{"formula": "Mg2Sr2Ba", "sg": "Cmcm", "xc": "r²SCAN", "energy of cohesion [eV per atom]": 1.82, "D_calc [g/cm^3]": 2.80}
{"formula": "Si2N2O", "case": "B migration by the interstitial mechanism, orthorhombic, charge +3", "xc": "HSE06", "remark": "this method missed its lab check", "migration energy along the [0 0 1] direction [eV]": 1.59}
{"formula": "ScFeO3", "sg": "P63/mmc", "xc": "r²SCAN+U", "density of states effective mass for electrons [m₀]": 5.1, "CB effective density of states at 300 K [per cm³]": 2.9e+20, "ΔE to next CB (same spin) [eV]": 0.00, "valence-band hole effective mass [m₀]": 2.8, "effective hole mass for density of states calculations [m₀]": 5.3, "effective density of states for holes at T = 300 K [per cm³]": 3.1e+20}
{"formula": "SnIn3Ba2", "sg": "Pmm2", "xc": "r²SCAN", "Ba-5d N(E_F) per eV per Ba atom": 0.57, "In-5s N(E_F) per eV per In atom": 0.015, "In-5p N(E_F) per eV per In atom": 0.30, "Sn-5s N(E_F) per eV per Sn atom": 0.022, "Sn-5p N(E_F) per eV per Sn atom": 0.17}
{"formula": "SnTl4Se8", "sg": "R3m", "case": "-0.75% [0001] uniaxial strain", "xc": "r²SCAN", "length of lattice vector a [Å]": 8.174, "unit-cell edge length c [Å]": 19.75, "D_calc [g/cm^3]": 6.835, "mean nearest-neighbour distance [Å]": 2.706, "minimum first-shell coordination distance d_min of Se [Å]": 2.665, "distance from Se to its farthest first-shell neighbor [Å]": 2.945}
{"formula": "C10H7N5O2", "sg": "Cc", "xc": "r²SCAN+rVV10", "mean Bader basin volume V_Bader of C [Å³]": 9.5, "mean Bader basin volume V_Bader of H [Å³]": 5.0, "mean Bader basin volume V_Bader of O [Å³]": 16.2, "mean Bader basin volume V_Bader of N [Å³]": 14.0}
{"formula": "Sr6Si2NF", "sg": "Fm-3m", "xc": "r²SCAN+rVV10", "energy above the convex hull [meV/atom]": 20, "energy of cohesion [eV per atom]": 3.83, "D_calc [g/cm^3]": 3.90}
{"formula": "ZrPO4F", "sg": "C2/c", "case": "substitutional S on the F site, in the growth regime where the defect forms most readily", "xc": "r²SCAN with HSE06 band edges", "remark": "further charges may be stable", "formation energy at the VBM for charge state +3 [eV]": -2.67, "formation energy at the VBM for charge state +2 [eV]": -1.24, "formation energy at the VBM for charge state 0 [eV]": 2.21, "formation energy at the VBM for charge state -1 [eV]": 5.00}